Computed values

glassy Al0.76Ca0.13Si0.11O1.49 was studied in r2SCAN with HSE06's shift (remark: a learned potential made the glass), where its computed Tauc gap energy ET equals 5.692 eV and its index of refraction at 633 nm equals 1.657.
AlTi4N3 (P63/mmc) (600 K) was studied in DFT (r2SCAN), where its median vg of heat-carrying phonons along the κ_max direction equals 3.1 km/s and its median lifetime of heat-carrying phonons along the direction of highest thermal conductivity equals 5.9 ps.
Within r2SCAN and r2SCAN+rVV10, AuInTe2 (I-42m) is found to have a low-frequency dielectric constant of 11.
Within DFT (r2SCAN), Pd9InAl2 (P4/mmm) is found to have a shear modulus of 46.6 GPa, an elastic modulus of 128 GPa, a Poisson's ratio ν of 0.38, a crystal density of 10.4 g cm⁻³, a bulk modulus −V(∂P/∂V) of 174 GPa and an A^U of 2.7.
Within DFT (r2SCAN), Sr3Pd6PtB2 (R-3m) is found to have a volume per atom of 18 A^3/atom.
Within r2SCAN+rVV10, K3Tm2SbTe6 (C2/m) is found to have an effective mass of holes at 2° to the a-axis of 0.75 mₑ, a hole effective mass along [010] of 0.83 mₑ and an effective mass of holes at 2° to the ab-plane normal of 13 mₑ.
RhAu4 (I4/m) was studied in DFT (r2SCAN), where its number of 4d electrons per rhodium atom in filled states equals 8.6, its barycentre of the filled part of the Rh 4d band referenced to the Fermi energy equals -1.45 eV, its number of 5d electrons per gold atom in filled states equals 9.7 and its barycentre of the filled part of the Au 5d band referenced to the Fermi energy equals -4.26 eV.
Within DFT (r2SCAN), Bi6Ti3RuO18 (P1) is found to have a transport spin polarisation of 100 %.
Within hybrid DFT (HSE06), CsNa2Bi (Pmmn) (uniaxial strain ε = -1.5% along [010]) is found to have a computed energy band gap of 0.4 eV.
Within optB88-vdW, PtTe5 (Cmmm) (at 1.5 GPa) is found to have a lowest ω_opt(Γ) (< 0 if imaginary) of 22.84 cm⁻¹.
Within r2SCAN+rVV10, C17H14CoN2O4 (P-1) is found to have a computed lowest direct bandgap of 1.76 eV.
Within hybrid DFT (HSE06), Rb2SeCl6 (Fm-3m) is found to have a computed energy band gap of 3.1 eV.
Mg3NiRh2Sn3 (P-62m) was studied in DFT (r2SCAN), where its L* (CIELAB colour) equals 75, its CIELAB a* equals 9, its CIELAB b* equals 6 and its chroma C* equals 11.
IrGeP (Pmn21) was studied in DFT (r2SCAN), where its ΔEf equals -0.5 eV per atom.
Nickel substituting for chromium in CrRh2Sn (P4/mmm) (sublattice concentration 1/8) was studied in DFT (r2SCAN) (remark: doubtful), where its unit-cell parameter a equals 4.141 Å, its c equals 3.548 Å, its average bond length at the dopant site (12 nearest neighbors) equals 2.775 Å and its relative change in volume per atom equals -0.808 %.
BaSr6Ca5 (C2/m) was studied in DFT (r2SCAN), where its cohesive energy Ec equals 1.91 eV per atom and its crystal density equals 2.31 g cm⁻³.
PdRuF6 (R-3) was studied in DFT (r2SCAN), where its net magnetic moment μ equals 0.0 μ_B/atom.
Within r2SCAN+U, CaZnV2O6 (P-1) is found to have an opposite-spin valence band edge below the VBM of 2.28 eV and an opposite-spin conduction band edge above the CBM of 0.74 eV.
glassy In0.55Ga0.21Sn0.14W0.1O1.72 was studied in r2SCAN+rVV10 (remark: a learned potential made the glass), where its volumetric mass density equals 6.64 g cm⁻³.
Within WC, CeAu4Zn2 (I4/mmm) (remark: doubtful: it includes the strain energy of another functional's geometry) is found to have a ΔEf of -0.5 eV per atom.
AgAuF6 (R-3) was studied in DFT (r2SCAN), where its distance to the convex hull equals 0.0 meV atom⁻¹, its cohesive energy Ec equals 2.64 eV per atom, its crystal density equals 5.16 g cm⁻³ and its formation enthalpy with spin-orbit coupling equals -1.228 eV per atom.
Within r2SCAN+U, V2O(PO4)2 (Pnma) is found to have a hole effective mass along [010] of 13 mₑ, a c-axis hole mass mh,c of 31 mₑ and a hole effective mass along the a axis of 39 mₑ.
Pb3CdTe4 (Pmmm) (+2% equibiaxial strain in (001)) was studied in GFN1-xTB (tight binding), where its lowest ω_opt(Γ) (< 0 if imaginary) equals -41.40 cm⁻¹.
Within DFT (r2SCAN), Ra2CaPaO6 (C2/m) is found to have a computed band gap in the presence of spin-orbit coupling of 0.00 eV.
Within r2SCAN shifted to the HSE06 gap, monoclinic Ga2S3 (Cc) is found to have a refractive index for 589 nm light polarised at an angle of 28° to the a-axis of 2.42, a refractive index along the b axis at 589 nm of 2.45 and an index of refraction at 589 nm for light polarized 59° from the c-axis of 2.47.
MnSb2O6(0001) (P-31m) (top layer a half-occupied layer of Mn, then 3 O, from the bulk band edges) was studied in r2SCAN+U, where its E_vac − E_CBM equals 4.5 eV.
Within r2SCAN+rVV10 shifted to the HSE06 gap, RbSiAsS4 (P21/m) is found to have an absorption threshold for vertical transitions at α = 1 μm⁻¹ of 3.21 eV, a computed onset energy in excess of the band gap Eg of 0.28 eV, an absorption threshold for vertical transitions at α = 10 μm⁻¹ of 3.53 eV, an α_direct at λ = 589 nm of 0.00 per μm and an ideal PCE at 0.5 μm absorber thickness (direct transitions only) of 2.7 %.
Cs6Ag2O (P63mc) was studied in DFT (r2SCAN), where its computed energy band gap equals 0.0 eV.
Within DFT (r2SCAN), BaCa2Cu2Ge2 (R-3m) is found to have a number of 4p electrons per germanium atom in filled states of 4.1 and a barycentre of the filled part of the Ge 4p band referenced to the Fermi energy of -1.90 eV.
A tellurium interstitial in chalcopyrite CuGaTe2 (I-42d) (under the most favorable growth conditions for the defect) was studied in r2SCAN+rVV10 with HSE06 band edges, where its E_form at the VBM (q = +2) equals 2.76 eV, its E_form at the VBM (q = +1) equals 2.52 eV, its E_form at the VBM (q = 0) equals 2.77 eV and its E_form at the VBM (q = -2) equals 5.30 eV.
Holes in Na2SO4 (Cmcm) was studied in r2SCAN + spin-orbit coupling, where its thermoelectric power at 600 K and a carrier density of 1e+18 cm⁻³ equals 755 uV/K, its thermoelectric power at 600 K and a carrier density of 1e+19 cm⁻³ equals 557 uV/K, its thermoelectric power at 600 K and a carrier density of 1e+20 cm⁻³ equals 360 uV/K and its thermoelectric power at 600 K and a carrier density of 1e+21 cm⁻³ equals 175 uV/K.
AcCoOsO6 (P312) was studied in hybrid DFT (HSE06), where its computed lowest direct bandgap equals 1.22 eV.